DFT-r2SCAN gives K2Y4Cu4Se9 (C2/m) a Pugh ratio (K/G) of 1.68, a longitudinal speed of sound of 4.19 km/s, a S-wave velocity VS of 2.42 km/s, a mean sound speed of 2.68 km/s, a Debye temperature of 277 K and a glass limit of κ_lat of 0.60 W/m-K.

DFT-r2SCAN gives La2ScIr4Ga3 (P-4m2, #115) (remark: metallic, and in good metals electrons carry most of the heat) a Pugh ratio (K/G) of 4.01, a longitudinal speed of sound of 3.99 km/s, a S-wave velocity VS of 1.73 km/s, a mean sound speed of 1.95 km/s, a Debye temperature of 216 K and a glass limit of κ_lat of 0.57 W/m-K.

r²SCAN+U gives quadruple perovskite CeCu3Mn4O12 (remark: metallic, and in good metals electrons carry most of the heat) a Pugh ratio (K/G) of 2.44, a longitudinal speed of sound of 7.25 km/s, a S-wave velocity VS of 3.73 km/s, a mean sound speed of 4.17 km/s, a Debye temperature of 580 K and a glass limit of κ_lat of 1.8 W/m-K.

r²SCAN+rVV10 gives C2H3N3O4SZn (P-1, #2) a Pugh ratio (K/G) of 2.36, a longitudinal speed of sound of 4.18 km/s, a S-wave velocity VS of 2.17 km/s, a mean sound speed of 2.43 km/s, a Debye temperature of 332 K and a glass limit of κ_lat of 0.99 W/m-K.

DFT-r2SCAN predicts that Nb4CAs2 (Pbam, #55) (remark: metallic, and in good metals electrons carry most of the heat) has a Pugh ratio (K/G) of 1.97, a longitudinal speed of sound of 6.23 km/s, a S-wave velocity VS of 3.43 km/s, a mean sound speed of 3.82 km/s, a Debye temperature of 451 K and a glass limit of κ_lat of 1.1 W/m-K.

DFT-r2SCAN predicts that La2Pd4ZnAl3 (P-4m2, #115) (remark: metallic, and in good metals electrons carry most of the heat) has a Pugh ratio (K/G) of 10.0, a longitudinal speed of sound of 4.00 km/s, a S-wave velocity VS of 1.19 km/s, a mean sound speed of 1.35 km/s, a Debye temperature of 149 K and a glass limit of κ_lat of 0.49 W/m-K.

DFT-r2SCAN predicts that Y4Ir7Ge6 (Im-3m, #229) (remark: metallic, and in good metals electrons carry most of the heat) has a Pugh ratio (K/G) of 1.64, a longitudinal speed of sound of 5.05 km/s, a S-wave velocity VS of 2.93 km/s, a mean sound speed of 3.25 km/s, a Debye temperature of 375 K and a glass limit of κ_lat of 0.91 W/m-K.

r²SCAN+rVV10 predicts that SnIrTe4 (C2/m, #12) (remark: metallic, and in good metals electrons carry most of the heat) has a Pugh ratio (K/G) of 2.21, a longitudinal speed of sound of 3.12 km/s, a S-wave velocity VS of 1.66 km/s, a mean sound speed of 1.85 km/s, a Debye temperature of 182 K and a glass limit of κ_lat of 0.39 W/m-K.

r²SCAN+rVV10 gives Ag2SnTe3 (Imm2, #44) (remark: metallic, and in good metals electrons carry most of the heat) a Pugh ratio (K/G) of 3.79, a longitudinal speed of sound of 3.12 km/s, a S-wave velocity VS of 1.38 km/s, a mean sound speed of 1.56 km/s, a Debye temperature of 144 K and a glass limit of κ_lat of 0.32 W/m-K.

DFT-r2SCAN gives silver tetracyanoborate (P-43m, #215) a Pugh ratio (K/G) of 11.8, a longitudinal speed of sound of 4.56 km/s, a S-wave velocity VS of 1.26 km/s, a mean sound speed of 1.43 km/s, a Debye temperature of 160 K and a glass limit of κ_lat of 0.55 W/m-K.

DFT-r2SCAN gives HfV3B4 (Pmm2, #25) (remark: metallic, and in good metals electrons carry most of the heat) a Pugh ratio (K/G) of 1.22, a longitudinal speed of sound of 8.22 km/s, a S-wave velocity VS of 5.14 km/s, a mean sound speed of 5.67 km/s, a Debye temperature of 784 K and a glass limit of κ_lat of 2.2 W/m-K.

r²SCAN+U gives WMoF6 (R-3, #148) a Pugh ratio (K/G) of 1.62, a longitudinal speed of sound of 2.88 km/s, a S-wave velocity VS of 1.68 km/s, a mean sound speed of 1.86 km/s, a Debye temperature of 228 K and a glass limit of κ_lat of 0.59 W/m-K.

DFT-r2SCAN predicts that ScRhGa3 (Pm-3m) (remark: metallic, and in good metals electrons carry most of the heat) has a Pugh ratio (K/G) of 2.19, a longitudinal speed of sound of 5.22 km/s, a S-wave velocity VS of 2.78 km/s, a mean sound speed of 3.11 km/s, a Debye temperature of 367 K and a glass limit of κ_lat of 0.94 W/m-K.

DFT-r2SCAN predicts that Ta3V3C (Fd-3m, #227) (remark: metallic, and in good metals electrons carry most of the heat) has a Pugh ratio (K/G) of 2.29, a longitudinal speed of sound of 5.55 km/s, a S-wave velocity VS of 2.92 km/s, a mean sound speed of 3.26 km/s, a Debye temperature of 401 K and a glass limit of κ_lat of 1.1 W/m-K.

DFT-r2SCAN gives Ca8RhAg2 (C2/m) (remark: metallic, and in good metals electrons carry most of the heat) a Pugh ratio (K/G) of 2.50, a longitudinal speed of sound of 3.50 km/s, a S-wave velocity VS of 1.79 km/s, a mean sound speed of 2.00 km/s, a Debye temperature of 184 K and a glass limit of κ_lat of 0.38 W/m-K.

r²SCAN+rVV10 gives Pd2Te3 (P-3m1, #164) (remark: metallic, and in good metals electrons carry most of the heat) a Pugh ratio (K/G) of 2.71, a longitudinal speed of sound of 3.66 km/s, a S-wave velocity VS of 1.82 km/s, a mean sound speed of 2.04 km/s, a Debye temperature of 213 K and a glass limit of κ_lat of 0.50 W/m-K.

DFT-r2SCAN predicts that TaCoRuGa (F-43m, #216) (remark: metallic, and in good metals electrons carry most of the heat) has a Pugh ratio (K/G) of 2.56, a longitudinal speed of sound of 5.35 km/s, a S-wave velocity VS of 2.71 km/s, a mean sound speed of 3.04 km/s, a Debye temperature of 376 K and a glass limit of κ_lat of 1.0 W/m-K.

r²SCAN+rVV10 gives Ba2Sr4Bi3O2 (I4/mmm, #139) (remark: metallic, and in good metals electrons carry most of the heat) a Pugh ratio (K/G) of 2.19, a longitudinal speed of sound of 3.21 km/s, a S-wave velocity VS of 1.71 km/s, a mean sound speed of 1.91 km/s, a Debye temperature of 179 K and a glass limit of κ_lat of 0.36 W/m-K.

DFT-r2SCAN predicts that Hf2Ni2AlSb (I-42d) has a Pugh ratio (K/G) of 1.59, a longitudinal speed of sound of 5.15 km/s, a S-wave velocity VS of 3.01 km/s, a mean sound speed of 3.34 km/s, a Debye temperature of 380 K and a glass limit of κ_lat of 0.91 W/m-K.

r²SCAN+U predicts that Mn2SnF8 (C2/m, #12) has a Pugh ratio (K/G) of 2.57, a longitudinal speed of sound of 4.54 km/s, a S-wave velocity VS of 2.30 km/s, a mean sound speed of 2.57 km/s, a Debye temperature of 329 K and a glass limit of κ_lat of 0.93 W/m-K.

DFT-r2SCAN predicts that Sr2Al2Si3 (C2/m) (remark: metallic, and in good metals electrons carry most of the heat) has a Pugh ratio (K/G) of 1.62, a longitudinal speed of sound of 5.69 km/s, a S-wave velocity VS of 3.31 km/s, a mean sound speed of 3.67 km/s, a Debye temperature of 376 K and a glass limit of κ_lat of 0.81 W/m-K.

DFT-r2SCAN predicts that La3Rh2Ge3 (Cmcm, #63) (remark: metallic, and in good metals electrons carry most of the heat) has a Pugh ratio (K/G) of 3.44, a longitudinal speed of sound of 3.78 km/s, a S-wave velocity VS of 1.73 km/s, a mean sound speed of 1.95 km/s, a Debye temperature of 204 K and a glass limit of κ_lat of 0.50 W/m-K.

DFT-r2SCAN predicts that TaFeRuGa (F-43m) has a Pugh ratio (K/G) of 1.87, a longitudinal speed of sound of 5.88 km/s, a S-wave velocity VS of 3.28 km/s, a mean sound speed of 3.66 km/s, a Debye temperature of 455 K and a glass limit of κ_lat of 1.2 W/m-K.

DFT-r2SCAN predicts that La2Ni3ZnGe4 (P-4m2, #115) (remark: metallic, and in good metals electrons carry most of the heat) has a Pugh ratio (K/G) of 1.91, a longitudinal speed of sound of 4.98 km/s, a S-wave velocity VS of 2.77 km/s, a mean sound speed of 3.08 km/s, a Debye temperature of 353 K and a glass limit of κ_lat of 0.87 W/m-K.